DFT results

formula & space group & system & functional & remark & result \\
\hline
orthorhombic Hf-Ag-Au compound HfAg7Au & Imm2 & - & r²SCAN & - & D_calc 11.74 g cm⁻³; average nearest-neighbor distance 2.874 Å; a 4.075 Å; cell parameter along the b axis 8.922 Å; c 8.799 Å; mean interatomic distance between gold and its 12 nearest neighbouring atoms 2.936 Å \\
amorphous Al25Pb16Si7Te52 oxide & - & - & r²SCAN+rVV10 & a learned potential made the glass & material density 5.364 g cm⁻³; elastic modulus 50.296 GPa; average coordination number of the cations 4.359; average bond length 2.018 Å; ΔE_form -1.764 eV atom⁻¹ \\
La12Y11BiO24(O2)12 & Cm & - & r²SCAN & - & D_calc 5.88 g cm⁻³; decomposition energy ΔE_d (compound minus competing phases) 42 meV atom⁻¹; cohesive energy 6.27 eV atom⁻¹ \\
triclinic Cu3AgHg2Sn2S4Se4 & P1 & - & r²SCAN & - & D_calc 6.053 g cm⁻³; average nearest-neighbor distance 2.406 Å; a 7.018 Å; cell parameter along the b axis 7.100 Å; c 8.027 Å; mean interatomic distance between copper and its 4 nearest neighbouring atoms 2.383 Å \\
Se73Si27 glass & - & - & r²SCAN+rVV10 & a learned potential made the glass & material density 3.401 g cm⁻³; elastic modulus 10.558 GPa; CN_avg 2.543; average bond length 2.300 Å; ΔE_form -0.320 eV atom⁻¹ \\
tetragonal In-Sn compound InSn & P4/nmm & 4 + 4 superlattice & GGA-PBEsol & - & D_calc 7.453 g cm⁻³; average nearest-neighbor distance 3.233 Å; a 3.849 Å; c 14.05 Å; mean interatomic distance between tin and its 10 nearest neighbouring atoms 3.285 Å; mean interatomic distance between indium and its 10 nearest neighbouring atoms 3.302 Å \\
monoclinic CoAuInSb (cobalt gold indium antimonide) & Pm & Pm order with 50% unlike pairs & r²SCAN & - & D_calc 10.29 g cm⁻³; average nearest-neighbor distance 2.606 Å \\
tetragonal SnGeS4 & I-4 & - & r²SCAN+rVV10 & - & D_calc 3.50 g cm⁻³; decomposition energy ΔE_d (compound minus competing phases) 50 meV atom⁻¹; cohesive energy 3.72 eV atom⁻¹ \\